compound  symmetry  system  functional  change in net magnetic moment [Bohr magnetons]
calciotantite (CaTa$_4$O$_{11}$)  -  neutral calcium vacancy (VCa), under calcium-rich conditions  DFT-r2SCAN  0.0
CrNbF$_6$  I4/mmm  neutral fluorine vacancy (VF), in the fluorine-rich limit, 4e position at fractional coordinates 0, 0, 0.28  r2SCAN+U  1
calcium hafnium sulfide  Pnma  neutral hafnium vacancy (VHf), under hafnium-rich conditions  DFT-r2SCAN  0.0
Mg3NiO4  Pm-3m  neutral Ni vacancy, Ni-rich  r2SCAN+U  0.0
Mg$_3$ZnTe$_4$  P-43m  neutral magnesium vacancy (VMg), under magnesium-rich conditions  r2SCAN+rVV10  0.0
barium pyrovanadate  P-1  neutral oxygen vacancy (Vac$_{O}$), 2i site at (0.09, 0.44, 0.7), O-rich conditions  DFT-r2SCAN  0.0
Zn$_4$OS$_3$  P-43m  neutral zinc vacancy (VZn), under zinc-rich conditions  DFT-r2SCAN  0.0
Y(SeO$_3$)F  P2$_1$/m  neutral selenium vacancy (VSe), under selenium-rich conditions  DFT-r2SCAN  0.0